Computed values

Q: What does r2SCAN give for Nd2O2(CO3) (Cmcm, #63)?
A: The ΔH_f is -2.97 eV atom⁻¹.

Q: What does r2SCAN give for K3InC12O12F18 (P-3, #147)?
A: The ΔH_f is -1.68 eV atom⁻¹.

Q: What does revPBE give for CaIrO3 (Cmcm, #63)?
A: The ΔH_f is -1.51 eV atom⁻¹.

Q: What does r2SCAN+rVV10 give for C16H10O2S (P-1, #2)?
A: The ΔH_f is -0.05 eV atom⁻¹.

Task: estimate the r2SCAN+U result for MnHfTaO6 (P42nm).
Answer: ΔH_f -3.07 eV atom⁻¹

Task: estimate the HSE06 result for PbO2 (I4/m, #87).
Answer: ΔH_f -0.69 eV atom⁻¹
When PbO2 (β, P42/mnm) is measured, the formation enthalpy is -276.7 kJ/mol (298 K).

Q: What does SevenNet-l3i5 (machine-learned potential) give for ordered Hf0.5Ti1.5Pd (P4mm, #99)?
A: The ΔH_f is -0.49 eV atom⁻¹.

Task: estimate the r2SCAN result for BeGa2O4 (Fd-3m, #227).
Answer: ΔH_f -2.24 eV atom⁻¹

Q: What does r2SCAN+rVV10 give for CsLaFeZr6Cl18 (P-31c, #163)?
A: The ΔH_f is -2.18 eV atom⁻¹.

Q: What does r2SCAN give for Ac4Be3O9 (P212121)?
A: The ΔH_f is -3.29 eV atom⁻¹.

Task: estimate the optB88-vdW result for MgCd3Zn2O6 (Cm, #8) (remark: doubtful: it includes the strain energy of another functional's geometry).
Answer: ΔH_f -1.68 eV atom⁻¹

Task: estimate the r2SCAN result for Mg17IrZn11 (Cm, #8).
Answer: ΔH_f -0.12 eV atom⁻¹